Simulation summary

barium trisulfide [P-421m], +1.5% biaxial strain parallel to (001) by hybrid DFT (HSE06) => unit-cell parameter a 7.003 Å, c-axis length 4.170 Å, crystal density 3.792 g/cc, avg. NN distance rNN 2.358 Å, smallest first-neighbour distance of sulfur 2.061 Å, d_max from S to its first coordination shell 2.061 Å [expt.: unstrained BaS3 (P-421m): a = 6.871, c = 4.168 Å (single crystal, X-ray diffraction), density 3.94 g/cm³]
Sn2PtLa2 [C2/m] by DFT (r2SCAN) => La 5d orbital occupancy per atom 2.1, centroid of the occupied La 5d PDOS (EF = 0) -2.22 eV, La 4f orbital occupancy per atom 0.2, centroid of the occupied La 4f PDOS (EF = 0) -1.71 eV, Pt 5d orbital occupancy per atom 9.0, centroid of the occupied Pt 5d PDOS (EF = 0) -3.39 eV
CuPt3Pd2 [P-3m1] by DFT (r2SCAN) => E_form -0.09 eV atom⁻¹
tantalum triselenide [P21/m], at 600 kelvin by r2SCAN+rVV10 (remark: metallic, and in good metals electrons carry most of the heat; the lattice part leaves out scattering by electrons, so may be too high) => lattice thermal conductivity 2.0 W/m-K, κL (isotopically pure) 2.0 W/m-K, phonon thermal conductivity κph in grains of size 100 nm 1.5 W/m-K, lattice thermal diffusivity (D_lat) 1.1 mm²/s, heat capacity at constant volume (Cv) 1.88 MJ/(m³ K), mode-heat-capacity-weighted average anharmonic linewidth as a percentage of frequency 2.3
RuRhLa2O8 [P-1] by DFT (r2SCAN) => modulus of rigidity 44.7 GPa, Young's modulus 115 GPa, negative ratio of transverse to axial strain 0.29, crystal density 5.97 g/cc, bulk modulus −V(∂P/∂V) 74.3 GPa, universal anisotropy 2.7
H-terminated diamond(110)–VRh interface by DFT (r2SCAN) => interfacial energy γ 1.04 J m⁻²
tetragonal palladium(II) sulfide, at 600 kelvin by DFT (r2SCAN) => lattice thermal conductivity 9.7 W/m-K, κL (isotopically pure) 10 W/m-K, phonon thermal conductivity κph in grains of size 100 nm 5.6 W/m-K, lattice thermal diffusivity (D_lat) 4.2 mm²/s, heat capacity at constant volume (Cv) 2.31 MJ/(m³ K), mode-heat-capacity-weighted average anharmonic linewidth as a percentage of frequency 0.86
Ga2Au4Zr3 [C2/m] by DFT (r2SCAN) (remark: metallic, and in good metals electrons carry most of the heat) => Pugh's ductility index (B/G) 2.32, longitudinal speed of sound 4.26 km s⁻¹, transverse sound velocity 2.23 km s⁻¹, average speed of sound 2.49 km s⁻¹, T_Debye 282 K, minimum lattice thermal conductivity 0.70 W/m-K